DFT results

CuPt-ordered GaAlAs2 (R3m) was studied in DFT (r2SCAN), where its hole Fröhlich coupling constant equals 0.22 and its Fröhlich coupling constant αe equals 0.097.
Within DFT (r2SCAN), monoclinic SrAl₄O₇ (#15) is found to have a hole Fröhlich coupling constant of 7.4 and a Fröhlich coupling constant αe of 2.4.